{"compound": "non-crystalline CoFeBP (atomic ratio Co:Fe:B:P = 65:5:25:5)", "method": "r2SCAN", "remark": "a learned potential made the glass", "specific heat capacity in the harmonic approximation at 100 K [J g⁻¹ K⁻¹]": 0.221, "specific heat capacity in the harmonic approximation at 150 K [J g⁻¹ K⁻¹]": 0.324, "specific heat capacity in the harmonic approximation at 200 K [J g⁻¹ K⁻¹]": 0.389, "specific heat capacity in the harmonic approximation at 250 K [J g⁻¹ K⁻¹]": 0.432, "specific heat capacity in the harmonic approximation at 300 K [J g⁻¹ K⁻¹]": 0.461, "specific heat capacity in the harmonic approximation at 400 K [J g⁻¹ K⁻¹]": 0.495}
{"compound": "Sb8Se3S9", "space_group": "P-1, no. 2", "system": "neutral Se-site vacancy, Wyckoff position 2i (0.02, 0.2, 0.78), Se-rich limit", "method": "r2SCAN+rVV10", "ΔEf without atomic relaxation [eV]": 2.27, "change in total magnetic moment [μ_B]": 0.0}
{"compound": "RbLi3Zn4F12", "space_group": "Im-3, no. 204", "method": "r2SCAN", "effective mass of electrons [mₑ]": 0.54}
{"compound": "TiRe/3C-SiC(100) contact", "method": "r2SCAN", "interface energy per unit area [J/m^2]": 0.87}
{"compound": "Ru5CuGa6", "space_group": "Immm, no. 71", "method": "r2SCAN", "ρ × λ (worst axis) [×10⁻¹⁶ Ω m²]": 24.8}
{"compound": "Cu2CdGeTe2Se2", "space_group": "C2, no. 5", "method": "r2SCAN with independent particles and HSE06's gap", "polarization-dependent absorption edge shift [eV]": 0.12, "ε∞ (IPA)": 10.09, "theoretical maximum solar cell efficiency for a film 500 nm thick [%]": 28.8, "α(589 nm) [per μm]": 22.98}
{"compound": "WTiMo2Te8", "space_group": "Pmm2, no. 25", "system": "under 1.5 GPa pressure", "method": "LAK", "DOS within ~0.4 eV of EF [states/eV per atom]": 0.386}
{"compound": "Cs2NaAcF6", "space_group": "Fm-3m, no. 225", "method": "r2SCAN", "mass density [g/cc]": 5.06, "ΔE vs. competing phases [meV/atom]": 60, "cohesive energy (E_coh) [eV/atom]": 4.64}
{"compound": "BaPtGe3", "space_group": "I4mm, no. 107", "system": "substitutional Pd on the Pt site, sublattice concentration 1/5", "method": "r2SCAN+rVV10", "substitution energy E_sub [eV]": 0.43}
{"compound": "Al4SbAs3", "space_group": "P-43m", "system": "Sb on Al's site", "method": "HSE06", "E(+2/+1) - E_VBM [eV]": 0.74, "E_CBM - E(+2/+1) [eV]": 0.61, "E(+1/0) - E_VBM [eV]": 1.09, "E_CBM - E(+1/0) [eV]": 0.27}
{"compound": "Mg2ZnSb2", "space_group": "P3m1, no. 156", "method": "r2SCAN", "maximum longitudinal piezoelectric modulus e [C m⁻²]": 1.52, "maximum d33 over all directions [pC/N]": 33.0, "maximum shear piezoelectric response d_shear [pC/N]": 72.0, "absolute hydrostatic piezoelectric constant dh [pC/N]": 8.8, "largest longitudinal piezoelectric voltage constant [mV m/N]": 94.5, "largest electromechanical coupling k_t² [%]": 8.2}
{"compound": "La2Zn2O5", "space_group": "Pnma, no. 62", "method": "r2SCAN", "effective mass of holes in the a direction [mₑ]": 0.58, "hole effective mass along c [mₑ]": 0.69}